First-principles data

| compound | symmetry | theory | G0W0 Fermi surface complexity factor for holes | single-shot GW effective mass of holes in the lightest direction [m₀] | G0W0 hole effective mass along the heaviest direction [m₀] | assured p-type complexity factor calculated with G0W0 | assured DOS mass md* for holes from G₀W₀ [m₀] |
|---|---|---|---|---|---|---|---|
| O₃RaZr | Pm3̄m | G₀W₀@r2SCAN | 5.6 | 2.22 | 2.22 | 2.9 | 3.95 |